r2SCAN+rVV10 run on Hg2K3Cl7 (#139) finished: electrons per atom (filled shells, K 3p) = 6.0, band centre from the valence band top (filled shells, K 3p) = -12.51 eV, electrons per atom (filled shells, Hg 5d) = 10, band centre from the valence band top (filled shells, Hg 5d) = -5.72 eV, electrons per atom (filled shells, Cl 3p) = 5.7, band centre from the valence band top (filled shells, Cl 3p) = -1.91 eV
DFT-r2SCAN run on InPtRhY (#216) finished: electrons per atom (filled shells, Y 4d) = 2.1, band centre from the Fermi level (filled shells, Y 4d) = -3.12 eV, electrons per atom (filled shells, Rh 4d) = 8.5, band centre from the Fermi level (filled shells, Rh 4d) = -2.11 eV, electrons per atom (filled shells, Pt 5d) = 9.0, band centre from the Fermi level (filled shells, Pt 5d) = -3.52 eV
DFT-r2SCAN run on ScSeO4H (#2) finished: electrons per atom (filled shells, O 2p) = 4.9, band centre from the valence band top (filled shells, O 2p) = -2.48 eV
r2SCAN+U run on K4CaMn3F12 (Im-3m) finished: electrons per atom (filled shells, K 3p) = 6.0, band centre from the valence band top (filled shells, K 3p) = -13.01 eV, electrons per atom (filled shells, Mn 3d) = 5.1, band centre from the valence band top (filled shells, Mn 3d) = -1.75 eV, electrons per atom (filled shells, F 2p) = 5.8, band centre from the valence band top (filled shells, F 2p) = -4.31 eV
DFT-r2SCAN run on AgB3O5 (Pna21) finished: electrons per atom (filled shells, Ag 4d) = 9.9, band centre from the valence band top (filled shells, Ag 4d) = -1.36 eV, electrons per atom (filled shells, B 2p) = 1.1, band centre from the valence band top (filled shells, B 2p) = -6.32 eV, electrons per atom (filled shells, O 2p) = 4.9, band centre from the valence band top (filled shells, O 2p) = -4.24 eV
DFT-r2SCAN run on HfNiP (P-6m2) finished: electrons per atom (filled shells, Hf 5d) = 3.2, band centre from the Fermi level (filled shells, Hf 5d) = -3.14 eV, electrons per atom (filled shells, Ni 3d) = 8.8, band centre from the Fermi level (filled shells, Ni 3d) = -2.71 eV, electrons per atom (filled shells, P 3p) = 3.8, band centre from the Fermi level (filled shells, P 3p) = -4.99 eV
r2SCAN+rVV10 run on ZrLa3Rb3Te8 (#166) finished: electrons per atom (filled shells, Rb 4p) = 6.0, band centre from the valence band top (filled shells, Rb 4p) = -10.94 eV, electrons per atom (filled shells, La 5d) = 1.8, electrons per atom (filled shells, La 4f) = 0.2, band centre from the valence band top (filled shells, La 4f) = -0.83 eV, electrons per atom (filled shells, Zr 4d) = 2.6
DFT-r2SCAN run on InZnPdIr (#47) finished: electrons per atom (filled shells, Ir 5d) = 8.4, band centre from the Fermi level (filled shells, Ir 5d) = -2.49 eV, electrons per atom (filled shells, Pd 4d) = 9.4, band centre from the Fermi level (filled shells, Pd 4d) = -3.44 eV, electrons per atom (filled shells, Zn 3d) = 10, band centre from the Fermi level (filled shells, Zn 3d) = -7.43 eV
DFT-r2SCAN run on Zn3PdY3Si2 (#189) finished: electrons per atom (filled shells, Si 3p) = 3.5, band centre from the Fermi level (filled shells, Si 3p) = -2.50 eV
DFT-r2SCAN run on Sn2PdRh (#26) finished: electrons per atom (filled shells, Sn 5p) = 2.5, band centre from the Fermi level (filled shells, Sn 5p) = -3.32 eV
DFT-r2SCAN run on AgRh2Mg5 (#55) finished: electrons per atom (filled shells, Rh 4d) = 9.0, band centre from the Fermi level (filled shells, Rh 4d) = -1.98 eV, electrons per atom (filled shells, Ag 4d) = 9.9, band centre from the Fermi level (filled shells, Ag 4d) = -5.76 eV
DFT-r2SCAN run on GaIn5S7 (#11) finished: electrons per atom (filled shells, In 5s) = 1.0, band centre from the valence band top (filled shells, In 5s) = -6.09 eV, electrons per atom (filled shells, In 5p) = 1.5, electrons per atom (filled shells, Ga 4s) = 1.9, band centre from the valence band top (filled shells, Ga 4s) = -3.65 eV, electrons per atom (filled shells, Ga 4p) = 0.9
r2SCAN+rVV10 run on ScAgTe2 (#115) finished: electrons per atom (filled shells, Te 5p) = 4.6, band centre from the valence band top (filled shells, Te 5p) = -1.80 eV
r2SCAN+U+rVV10 run on CuAgRb2Cl6 (#139) finished: electrons per atom (filled shells, Rb 4p) = 6.0, band centre from the Fermi level (filled shells, Rb 4p) = -9.41 eV, electrons per atom (filled shells, Ag 4d) = 9.5, band centre from the Fermi level (filled shells, Ag 4d) = -3.55 eV, electrons per atom (filled shells, Cu 3d) = 9.4, band centre from the Fermi level (filled shells, Cu 3d) = -3.53 eV
r2SCAN+U+rVV10 run on C14H30CoN2O16 (P-1) finished: electrons per atom (filled shells, C 2p) = 2.6, band centre from the valence band top (filled shells, C 2p) = -5.51 eV, electrons per atom (filled shells, O 2p) = 4.9, band centre from the valence band top (filled shells, O 2p) = -3.76 eV
DFT-r2SCAN run on WScAcO6 (#163) finished: electrons per atom (filled shells, Sc 3d) = 1.2, band centre from the valence band top (filled shells, Sc 3d) = -2.44 eV, electrons per atom (filled shells, Ac 6d) = 0.9, band centre from the valence band top (filled shells, Ac 6d) = -2.63 eV, electrons per atom (filled shells, Ac 5f) = 0.4, band centre from the valence band top (filled shells, Ac 5f) = -1.91 eV
r2SCAN+rVV10 run on InGeTe3 (P21/m) finished: electrons per atom (filled shells, Te 5s) = 1.8, band centre from the Fermi level (filled shells, Te 5s) = -10.90 eV, electrons per atom (filled shells, Te 5p) = 4.2, band centre from the Fermi level (filled shells, Te 5p) = -2.46 eV
DFT-r2SCAN run on GdLaO2Te (#107) finished: electrons per atom (filled shells, Gd 4f) = 7.1, band centre from the valence band top (filled shells, Gd 4f) = -4.49 eV, electrons per atom (filled shells, O 2p) = 4.7, band centre from the valence band top (filled shells, O 2p) = -3.59 eV, electrons per atom (filled shells, Te 5s) = 1.7, band centre from the valence band top (filled shells, Te 5s) = -10.13 eV
DFT-r2SCAN run on Chevrel phase Mo6CaSe8 finished: electrons per atom (filled shells, Mo 4d) = 5.2, band centre from the Fermi level (filled shells, Mo 4d) = -2.46 eV, electrons per atom (filled shells, Se 4p) = 4.5, band centre from the Fermi level (filled shells, Se 4p) = -3.39 eV
DFT-r2SCAN run on Pd4BaP2 (#65) finished: electrons per atom (filled shells, Ba 5p) = 6.0, band centre from the Fermi level (filled shells, Ba 5p) = -13.73 eV, electrons per atom (filled shells, Pd 4d) = 9.3, band centre from the Fermi level (filled shells, Pd 4d) = -3.23 eV, electrons per atom (filled shells, P 3p) = 3.8, band centre from the Fermi level (filled shells, P 3p) = -3.89 eV
DFT-r2SCAN run on Al4CoCa2Ge2 (#139) finished: electrons per atom (filled shells, Co 3d) = 8.2, band centre from the Fermi level (filled shells, Co 3d) = -1.61 eV, electrons per atom (filled shells, Al 3p) = 2.1, band centre from the Fermi level (filled shells, Al 3p) = -3.83 eV, electrons per atom (filled shells, Ge 4s) = 1.5, band centre from the Fermi level (filled shells, Ge 4s) = -8.36 eV
r2SCAN+rVV10 run on TlNdTe2 (R-3m) finished: electrons per atom (filled shells, Te 5p) = 4.5, band centre from the valence band top (filled shells, Te 5p) = -2.53 eV
DFT-r2SCAN run on Ag2V3PoS6 (P-62m) finished: electrons per atom (filled shells, Ag 4d) = 9.8, band centre from the valence band top (filled shells, Ag 4d) = -4.05 eV, electrons per atom (filled shells, V 3d) = 3.9, band centre from the valence band top (filled shells, V 3d) = -2.47 eV, electrons per atom (filled shells, Po 6p) = 4.1, band centre from the valence band top (filled shells, Po 6p) = -2.80 eV
DFT-r2SCAN run on CaPd2GaGe (P4/nmm) finished: electrons per atom (filled shells, Ge 4s) = 1.5, band centre from the Fermi level (filled shells, Ge 4s) = -8.99 eV, electrons per atom (filled shells, Ge 4p) = 3.1, band centre from the Fermi level (filled shells, Ge 4p) = -3.25 eV